DFT results

Formula & Space group & Case & Method & Remark & Result & measured \\
\hline
chromium(II) chloride & Pnnm, #58 & - & r2SCAN+U+rVV10 & - & largest atomic moment 3.43 μB; magnetisation 0.00 T; lead of parallel spins over the best other order -5 meV per magnetic atom & ordered moment 3.86 μB (distorted rutile, for Cr) \\
CdLi2SiTe4 & I-42m, #121 & - & HSE06 & - & theoretical least direct gap 2.12 eV; density 4.53 g/cm³; energy above competing phases 0 meV/atom & - \\
HoAg2BiTe4 & Pm & - & r2SCAN & 4f moments left out & net magnetic moment 0.00 μB per atom & - \\
KSr2Ni3N3 & Pmmm & - & r2SCAN & - & density 4.47 g/cm³; energy above competing phases 17 meV/atom; cohesive energy 4.09 eV/atom; states at Fermi level 0.36 per eV per atom & - \\
cristobalite-type BAsO4 & I-4 & - & MS2 & doubtful & hole mass (harmonic mean over directions) 2.180 m_e & - \\
In2AlN3 & P-3m1 & - & GLLB-SC & - & mean electron effective mass 0.16 electron masses & - \\
MnNZr3 & Pm-3m, #221 & - & r2SCAN & - & density 6.37 g/cm³; energy above competing phases 72 meV/atom; cohesive energy 5.83 eV/atom; states at Fermi level 0.73 per eV per atom & - \\
NiP4W3 & R3m, #160 & spin-unpolarized & r2SCAN & - & theoretical band gap 0.00 eV & - \\
aluminum & - & - & PBEsol & doubtful & mean Fermi velocity 14.46 10⁵ m/s & - \\
BaGaHfN3 & Cmcm, #63 & - & r2SCAN & - & volume 15.2 Å³ per atom & - \\
pyrophyllite-1Tc (AlHO6Si2) & - & - & r2SCAN+D4 & - & volume 10.4 Å³ per atom & - \\
NaCuO2 & P4/mmm & - & PBE & - & formation energy -0.75 eV per atom & - \\
NdFeN2 & P3121 & - & r2SCAN linear response, Monte Carlo & - & Néel temperature by linear response 1663 K & - \\
Hf2Ti3SiAs2 & Cmcm & - & r2SCAN & the magnetic order is undecided & largest atomic moment 0.24 μB; magnetisation 0.03 T; size of the spin polarisation at Fermi level 0.0 %; lead of parallel spins over the best other order 0.0 meV per magnetic atom & - \\
MoNTi & I-4m2, #119 & - & r2SCAN+SOC & - & theoretical band gap 0.00 eV & - \\
EuSO4 & I-42m & - & r2SCAN+rVV10 & - & density 4.93 g/cm³; energy above competing phases 27 meV/atom; cohesive energy 5.20 eV/atom & EuSO4 (BaSO4 type, Pnma): density 5.409 g/cm³ (X-ray diffraction) \\
AgLuS2 & R-3m, #166 & - & HSE06 & - & theoretical least direct gap 3.44 eV & - \\
F2O2RbV & Amm2, #38 & - & r2SCAN & - & formation energy -2.84 eV per atom & - \\
BGaP2 & P3m1, #156 & - & MS2 & - & hole mass (harmonic mean over directions) 0.331 m_e & - \\
CaH2O2 & P-3m1, #164 & two-dimensional (2D) nanosheet, 3 monolayers & PBEsol+D3(BJ) & - & cleavage energy 0.70 J/m² & - \\
Cr5Mn2O12 & Cc, #9 & transition: Curie & r2SCAN+U fit to orders, Monte Carlo & - & Curie temperature by the fit to orders 237 K & - \\
NO3PZr & C2/m, #12 & - & r2SCAN+D4 & - & density 4.72 g/cm³ & - \\
GdGeRh2Si & P4/nmm, #129 & - & r2SCAN & - & net magnetic moment 0.00 μB per atom & - \\
ClCs2PZr & P-6m2, #187 & - & LDA & - & density of states within about 0.2 eV of the Fermi level 1.132 states/eV per atom & - \\
MgZrF6 & Fm-3m & - & r2SCAN & - & density 3.01 g/cm³; energy above competing phases -2 meV/atom; cohesive energy 5.54 eV/atom & - \\
chromium disilicide & P6422, #181 & - & LDA & - & formation energy -0.45 eV per atom & formation enthalpy -100.5 kJ/mol (hexagonal, 298 K) \\
ordered In0.5Ga0.5S & R3m, #160 & two-dimensional (2D) nanosheet, 2 monolayers & PBE+D3(BJ) & - & theoretical smallest direct gap 1.531 eV & - \\
InSbSe3 & R3m & sheet, 2 layers & PBE+D3(BJ) & - & cleavage energy 0.41 J/m² & - \\
K4MnCl6 & Im-3m & - & r2SCAN+U+rVV10 & - & density 2.07 g/cm³; energy above competing phases 65 meV/atom & K4MnCl6 (chloromanganokalite, R-3c): density 2.31 g/cm³ \\
NiPtRh3 & Cm, #8 & - & PBE & - & formation energy -0.01 eV per atom & - \\
LaNb2O6 & Pmma, #51 & - & r2SCAN & - & volume 13.9 Å³ per atom & - \\
CaF6Sn & R-3, #148 & - & r2SCAN0 & - & formation energy -3.40 eV per atom & - \\